Simulation summary

Si1 Y2 Zn3 [Pmm2] / r²SCAN / atomic volume: 20 A^3/atom
Ni4 Sn13 Yb7 [P4/m] / r²SCAN / atomic volume: 23 A^3/atom
Br4 Cl2 Cs2 Mn1 [I4/mmm] / r2SCAN+U+rVV10 / atomic volume: 31 A^3/atom
Al4 Fe3 Pt1 [P4/mmm] / GGA-PBEsol / atomic volume: 12 A^3/atom